| formula | space group | case | method | remark | result |
|---|---|---|---|---|---|
| monoclinic SnAlPt2Sr | P21/m | - | r2SCAN | - | real part of the dielectric function at 633 nm -6.7; ε2 at 633 nm 11 |
| Pt5Au | P4/mmm | (110) surface, 5.9 Å film | PBEsol | doubtful | average DOS within approximately ±0.2 eV of the Fermi level 1.601 states/eV per atom |
| hexagonal CuCo3 | P-6m2 | +1.6% (0001) biaxial strain | MEAM (force field) | - | volume 11.5 Å^3/atom |
| rhombohedral ordered Cd0.25Hg0.75Se0.25Te0.75 | R3m | - | PBEsol | - | VRH shear modulus G 13.60 GPa; VRH Young's modulus 36.93 GPa; stiffness matrix element C11 64.73 GPa; stiffness matrix element C12 33.42 GPa; stiffness matrix element C13 30.32 GPa; stiffness matrix element C33 72.05 GPa |
| rhombohedral Y2AsSe | R-3m | - | r2SCAN | - | reflectance at 450 nm 26 %; reflectance at 550 nm 19 %; reflectance at 633 nm 8 %; reflectance at 650 nm 6 % |
| tetragonal AuCuSrGe2 | I-4m2 | - | r2SCAN | - | 11 component of the elastic stiffness tensor in Voigt notation 144 GPa; 13 component of the elastic stiffness tensor in Voigt notation 58.6 GPa; 33 component of the elastic stiffness tensor in Voigt notation 138 GPa; 66 component of the elastic stiffness tensor in Voigt notation 24.7 GPa |
| tetragonal RhLaBa2 | P4/nmm | - | r2SCAN | - | volume 43.5 Å^3/atom |
| monoclinic Mn3RbO8 | C2/m | - | r2SCAN+U | - | volume 14.4 Å^3/atom |
| ScZn2Ga | Cmcm | - | r2SCAN | - | unscreened intraband plasma energy 3.41 eV; smallest principal Drude plasma energy ħω_p 2.19 eV; energy of the lowest plasmon mode 13.66 eV; negative of the ratio of the real to the imaginary part of the permittivity at 633 nm 0.10; solar energy absorption of an opaque layer 42 %; visible light transmittance of a 10 nm film 26 % |
| tetragonal Ga2CaBa2O6 | I4/mmm | - | r2SCAN | - | conduction-band effective mass parallel to the ab plane 0.30 m₀; me*[001] 0.97 m₀ |
| TiSn3O8 | Immm | Sb on Sn's site, site 2b at 0 0.5 0.5 | r2SCAN with HSE06 band edges | - | zero-phonon line for hole capture in charge state 0 3.02 eV; lattice relaxation energy for hole capture by the 0 charge state 0.66 eV; mean phonon energy ħω for hole capture at q = 0 77 meV; lower bound on the HR factor for hole capture at charge 0 8.5; classical activation barrier to radiationless hole capture at a centre of charge 0 2.11 eV; peak emission energy Eem for hole capture at charge 0 (if radiative) 2.36 eV |
| trigonal ordered W0.5Mo0.5Se0.5S1.5 | P3m1 | - | r2SCAN+SOC | The undoped crystal's own electrons and holes change the coefficient by 10 μV/K or more up to 10¹⁹ per cm³ at 900 K, and the second set's often at heavier doping and lower temperature too. Those values hang on the gap, and on giving electrons and holes the same relaxation time. r2SCAN usually makes a gap too narrow. HSE06 gives these bands a gap of 1.08 eV | intrinsic carrier concentration at 600 K 4e+16 cm⁻³; intrinsic carrier concentration at 900 K 9.2e+17 cm⁻³ |
| rhombohedral Co15V2Zr2 | R-3m | - | r2SCAN | - | computed electronic band gap 0.00 eV |
| orthorhombic GaPdTm | Pnma | - | r2SCAN | - | 11 component of the elastic stiffness tensor in Voigt notation 135 GPa; 12 component of the elastic stiffness tensor in Voigt notation 74.0 GPa; 13 component of the elastic stiffness tensor in Voigt notation 89.6 GPa; 22 component of the elastic stiffness tensor in Voigt notation 185 GPa; 23 component of the elastic stiffness tensor in Voigt notation 98.0 GPa; 33 component of the elastic stiffness tensor in Voigt notation 166 GPa |
| chalcopyrite MgSiP2 | I-42d | holes in the valence band | r2SCAN+SOC | - | max. power factor/τ (T = 300 K) 32 ×10¹⁰ W/(m K² s); max. power factor/τ (T = 600 K) 55 ×10¹⁰ W/(m K² s); max. power factor/τ (T = 900 K) 65 ×10¹⁰ W/(m K² s) |
| VB2 | R-3m | -0.8% uniaxial strain along [0001] | vdW-DF3-opt1 | - | average DOS within approximately ±0.2 eV of the Fermi level 0.193 states/eV per atom |